First-principles data

NiCuGa (P3m1) / r2SCAN / atomic volume 12.2 Å³ per atom
CrF7Mo (#15) / r²SCAN+U / density 3.45 g/cm3 / decomposition energy ΔE_d (compound minus competing phases) 42 meV atom⁻¹